Calculated properties

compound, symmetry, lab value, method, K_0 [GPa]
Nb2O3, "C2/c, no. 15", -, r2SCAN, 232
gamma-TiAl, -, "TiAl (γ, P4/mmm): bulk modulus 110 GPa (298 K)", r2SCAN, 114
BaMgAgGa2, F222, -, PET-OMat-S (machine-learned potential), 40
CsCl-type CsI, -, "bulk modulus 12.5 GPa (isothermal, piston-cylinder compression)", r2SCAN+D4, 13
HoGaO3, Pnma, -, r2SCAN, 206
Ti2VNiIr2Al2, "P-4m2, no. 115", -, r2SCAN, 199
C10H10ClNO3, P21, -, r2SCAN+rVV10, 15
PbSi3CGe3, Pmm2, -, PET-MAD-S 1.6 (machine-learned potential), 82